Computed values

r2SCAN gives hexagonal PtYP [P63/mmc, No. 194] an Y-site V_zz of -0.15 ×10²¹ V/m², a η_Q(Y) of 0.00, a P-site V_zz of -3.02 ×10²¹ V/m² and a η_Q(P) of 0.00. r2SCAN predicts that rhombohedral Al4Pd2RuLa [R-3m, No. 166] has a La-site V_zz of 4.81 ×10²¹ V/m², a η_Q(La) of 0.00, an absolute value of eQV_zz/h at the lanthanum nucleus of 23.9 MHz, a highest La NQR frequency of 5.13 MHz, a Ru-site V_zz of 0.44 ×10²¹ V/m² and a η_Q(Ru) of 0.00. r2SCAN predicts that hexagonal InNb4GeC2 [P-6m2, No. 187] has an In-site V_zz of -21.1 ×10²¹ V/m², a η_Q(In) of 0.00, an absolute value of eQV_zz/h at the indium nucleus of 393 MHz, a highest In NQR frequency of 65.5 MHz, a Ge-site V_zz of -14.0 ×10²¹ V/m² and a η_Q(Ge) of 0.00. r2SCAN+rVV10 gives rhombohedral ordered PtBr0.5Cl0.5 [R3m, No. 160] a Br-site V_zz of -2.06 ×10²¹ V/m², a η_Q(Br) of 0.00, an absolute value of eQV_zz/h at the bromine nucleus of 15.4 MHz, a highest Br NQR frequency of 7.69 MHz, a Cl-site V_zz of -3.40 ×10²¹ V/m² and a η_Q(Cl) of 0.00. r2SCAN predicts that tetragonal Au2PtMn [P4/mmm, No. 123] has a Mn-site V_zz of 1.96 ×10²¹ V/m², a η_Q(Mn) of 0.02, an absolute value of eQV_zz/h at the manganese nucleus of 15.6 MHz and a highest Mn NQR frequency of 4.69 MHz. r2SCAN+rVV10 predicts that C11H10MoNO4Pt [P-1] has a N-site V_zz of -10.2 ×10²¹ V/m², a η_Q(N) of 0.03, an absolute value of eQV_zz/h at the nitrogen nucleus of 5.03 MHz, a highest N NQR frequency of 3.81 MHz, a Mo-site V_zz of -10.4 ×10²¹ V/m² and a η_Q(Mo) of 0.97. r2SCAN+U predicts that trigonal ULi2Rb3Br9 [P-3m1, No. 164] has a Li-site V_zz of 0.092 ×10²¹ V/m², a η_Q(Li) of 0.00, an absolute value of eQV_zz/h at the lithium nucleus of 0.089 MHz and a highest Li NQR frequency of 0.044 MHz. r2SCAN predicts that monoclinic Ag6OF4 [Cc, No. 9] has an O-site V_zz of -8.61 ×10²¹ V/m², a η_Q(O) of 0.86, an absolute value of eQV_zz/h at the oxygen nucleus of 5.33 MHz and a highest O NQR frequency of 1.44 MHz. r2SCAN gives orthorhombic Ga5Rh2Mg [Immm, No. 71] a Mg-site V_zz of 2.22 ×10²¹ V/m², a η_Q(Mg) of 0.96, an absolute value of eQV_zz/h at the magnesium nucleus of 10.7 MHz, a highest Mg NQR frequency of 2.85 MHz, a Rh-site V_zz of 7.09 ×10²¹ V/m² and a η_Q(Rh) of 0.08. r2SCAN predicts that orthorhombic ZnIr5Y6 [Immm, No. 71] has a Zn-site V_zz of -1.52 ×10²¹ V/m², a η_Q(Zn) of 0.11, an absolute value of eQV_zz/h at the zinc nucleus of 4.48 MHz and a highest Zn NQR frequency of 1.34 MHz. r2SCAN gives MAX-phase GaTi2N a Ti-site V_zz of 0.86 ×10²¹ V/m², a η_Q(Ti) of 0.00, an absolute value of eQV_zz/h at the titanium nucleus of 5.15 MHz, a highest Ti NQR frequency of 1.10 MHz, a Ga-site V_zz of -14.7 ×10²¹ V/m² and a η_Q(Ga) of 0.00. r2SCAN gives tetragonal ZnPtZr6 [I4/mmm, No. 139] a Zn-site V_zz of -4.92 ×10²¹ V/m², a η_Q(Zn) of 0.00, an absolute value of eQV_zz/h at the zinc nucleus of 14.5 MHz and a highest Zn NQR frequency of 4.35 MHz.